First-principles data

r²SCAN predicts that monoclinic KCr3S5 (C2/m, monoclinic) has a unit cell volume (36 atoms) of 690.8 Å³ and a volume per atom of 19.19 Å³.